Crystal, Symmetry, Theory, Result
Pb2HfTiO6, Imm2, PBEsol, cell volume 280.4 Å³; number of formula units Z 2; volume per atom 14.02 Å³
CoGeF8, P21/c, r2SCAN+U, cell volume 244.0 Å³; number of formula units Z 2
Ag2CuPS4, I-4, PET-OMAD-S (machine-learned potential), cell volume 307.9 Å³; number of formula units Z 2
K2HSBr, P21/m, MACE-MPA-0 (machine-learned potential), cell volume 290.0 Å³; number of atoms in the cell 10